[r2SCAN meta-GGA] Li2BaSi (Pmmn): color coordinate L* = 72, CIE a* = -1, colour coordinate b* = -2, CIELAB chroma C* = 2
[r2SCAN meta-GGA] orthorhombic Ca2YS3 (Immm, No. 71): color coordinate L* = 24, CIE a* = 14, colour coordinate b* = -19, CIELAB chroma C* = 23
[r2SCAN meta-GGA] orthorhombic TaNb3Ga2 (Cmmm, No. 65): color coordinate L* = 80, CIE a* = 0.00, colour coordinate b* = 3, CIELAB chroma C* = 3
[r2SCAN meta-GGA] tetragonal SrMnCuAs2 (I-4m2, No. 119): color coordinate L* = 63, CIE a* = -1, colour coordinate b* = -5, CIELAB chroma C* = 5
[r2SCAN meta-GGA] tetragonal LaAgIn6 (P4/mmm, No. 123): color coordinate L* = 84, CIE a* = -1, colour coordinate b* = -3, CIELAB chroma C* = 3
[r2SCAN meta-GGA] Ca2Ir7Al12 (P-6): color coordinate L* = 75, CIE a* = 0.00, colour coordinate b* = 7, CIELAB chroma C* = 7
[r2SCAN meta-GGA] tetragonal Ti5MnAl2 (I4/mmm, No. 139): color coordinate L* = 79, CIE a* = 1, colour coordinate b* = 0.00, CIELAB chroma C* = 1
[r2SCAN+rVV10] ZnSn4Sb5 (R3m): color coordinate L* = 69, CIE a* = 0.00, colour coordinate b* = -7, CIELAB chroma C* = 7
[r2SCAN meta-GGA] Mg2AuAl3 (P63/mmc): color coordinate L* = 89, CIE a* = 0.00, colour coordinate b* = 1, CIELAB chroma C* = 1
[r2SCAN meta-GGA] tetragonal Ba2Pd4SnAs3 (P-4m2, No. 115): color coordinate L* = 75, CIE a* = 4, colour coordinate b* = 32, CIELAB chroma C* = 32
[r2SCAN meta-GGA] cubic Dy3InC (Pm-3m, No. 221): color coordinate L* = 73, CIE a* = 1, colour coordinate b* = -4, CIELAB chroma C* = 4
[r2SCAN meta-GGA] hexagonal LaPtZn (P-6m2, No. 187): color coordinate L* = 77, CIE a* = 9, colour coordinate b* = 5, CIELAB chroma C* = 11
[r2SCAN meta-GGA] tetragonal Ba2PdPt4In3 (P-4m2, No. 115): color coordinate L* = 76, CIE a* = 3, colour coordinate b* = -1, CIELAB chroma C* = 3
[r2SCAN meta-GGA] tetragonal Sr2SnGe2 (P4/mbm, No. 127): color coordinate L* = 78, CIE a* = -4, colour coordinate b* = 2, CIELAB chroma C* = 4
[r2SCAN meta-GGA] cubic BaPtSi (P213, No. 198): color coordinate L* = 73, CIE a* = -1, colour coordinate b* = -2, CIELAB chroma C* = 2
[r2SCAN meta-GGA] cubic FeCoGaGe (F-43m, No. 216): color coordinate L* = 77, CIE a* = 4, colour coordinate b* = 9, CIELAB chroma C* = 10
[r2SCAN meta-GGA] orthorhombic ScCu3Si2 (Immm, No. 71): color coordinate L* = 77, CIE a* = 2, colour coordinate b* = -2, CIELAB chroma C* = 3
[r2SCAN meta-GGA] tetragonal Pd5BiSe (P4/mmm, No. 123): color coordinate L* = 80, CIE a* = 1, colour coordinate b* = 3, CIELAB chroma C* = 3
[r2SCAN meta-GGA] orthorhombic Sc3Ni (Immm, No. 71): color coordinate L* = 74, CIE a* = 0.00, colour coordinate b* = 2, CIELAB chroma C* = 2
[r2SCAN meta-GGA] rhombohedral Sc2Mg2Ni3 (R-3m, No. 166): color coordinate L* = 77, CIE a* = 1, colour coordinate b* = 10, CIELAB chroma C* = 10
[r2SCAN meta-GGA] tetragonal Nb2Pt9Ag (P4/mmm, No. 123): color coordinate L* = 83, CIE a* = 0.00, colour coordinate b* = 0.00, CIELAB chroma C* = 1
[r2SCAN meta-GGA] tetragonal La2CoPtN (P4/mmm, No. 123): color coordinate L* = 75, CIE a* = 1, colour coordinate b* = 7, CIELAB chroma C* = 7
[r2SCAN meta-GGA] cubic La6Mg2N (Fm-3m, No. 225): color coordinate L* = 83, CIE a* = -4, colour coordinate b* = 12, CIELAB chroma C* = 13
[r2SCAN meta-GGA] LaPd2SnAs (P4/nmm): color coordinate L* = 76, CIE a* = -5, colour coordinate b* = 10, CIELAB chroma C* = 11